{"formula": "CoRuTiZn", "sg": "P4mm", "xc": "r²SCAN", "interband part of Im ε(ω) at a photon energy of 3 eV": 26, "interband part of Im ε(ω) at a photon energy of 5 eV": 10}
{"formula": "Al3BiPd12", "sg": "P4/mmm", "xc": "r²SCAN", "interband part of Im ε(ω) at a photon energy of 3 eV": 13, "interband part of Im ε(ω) at a photon energy of 5 eV": 5.7}
{"formula": "SiBiP", "sg": "P3m1", "xc": "r2SCAN+rVV10", "interband part of Im ε(ω) at a photon energy of 3 eV": 15, "interband part of Im ε(ω) at a photon energy of 5 eV": 15}
{"formula": "Ge2LaPd", "sg": "Cmcm", "xc": "r²SCAN", "interband part of Im ε(ω) at a photon energy of 0.5 eV": 46, "interband part of Im ε(ω) at a photon energy of 0.75 eV": 44, "interband part of Im ε(ω) at a photon energy of 1 eV": 29, "interband part of Im ε(ω) at a photon energy of 1.25 eV": 19, "interband part of Im ε(ω) at a photon energy of 1.5 eV": 17, "interband part of Im ε(ω) at a photon energy of 2 eV": 15}
{"formula": "Ca3Ge4Ir2", "sg": "C2/m", "xc": "r²SCAN", "interband part of Im ε(ω) at a photon energy of 3 eV": 10, "interband part of Im ε(ω) at a photon energy of 5 eV": 7.1}
{"formula": "KGe2Cl6", "sg": "C2/m", "xc": "r2SCAN+rVV10", "interband part of Im ε(ω) at a photon energy of 3 eV": 0.33, "interband part of Im ε(ω) at a photon energy of 5 eV": 1.3}
{"formula": "Ca2In8Mg", "sg": "P4/mmm", "xc": "r²SCAN", "interband part of Im ε(ω) at a photon energy of 3 eV": 5.9, "interband part of Im ε(ω) at a photon energy of 5 eV": 3.9}
{"formula": "Se5SnY6", "sg": "C2/m", "xc": "r2SCAN+rVV10", "interband part of Im ε(ω) at a photon energy of 3 eV": 6.8, "interband part of Im ε(ω) at a photon energy of 5 eV": 6.3}
{"formula": "Y2C", "sg": "Fd-3m", "xc": "r²SCAN", "interband part of Im ε(ω) at a photon energy of 3 eV": 6.0, "interband part of Im ε(ω) at a photon energy of 5 eV": 4.8}
{"formula": "Ba8PtAu4", "sg": "R-3m", "xc": "r²SCAN", "interband part of Im ε(ω) at a photon energy of 0.5 eV": 44, "interband part of Im ε(ω) at a photon energy of 0.75 eV": 29, "interband part of Im ε(ω) at a photon energy of 1 eV": 25, "interband part of Im ε(ω) at a photon energy of 1.25 eV": 23, "interband part of Im ε(ω) at a photon energy of 1.5 eV": 17, "interband part of Im ε(ω) at a photon energy of 2 eV": 7.2}
{"formula": "Ca2Ge3MgPd4", "sg": "P-4m2", "xc": "r²SCAN", "interband part of Im ε(ω) at a photon energy of 3 eV": 6.0, "interband part of Im ε(ω) at a photon energy of 5 eV": 5.5}
{"formula": "Al6Mg2Pt", "sg": "P-3m1", "xc": "r²SCAN", "interband part of Im ε(ω) at a photon energy of 0.5 eV": 97, "interband part of Im ε(ω) at a photon energy of 0.75 eV": 54, "interband part of Im ε(ω) at a photon energy of 1 eV": 52, "interband part of Im ε(ω) at a photon energy of 1.25 eV": 41, "interband part of Im ε(ω) at a photon energy of 1.5 eV": 37, "interband part of Im ε(ω) at a photon energy of 2 eV": 31}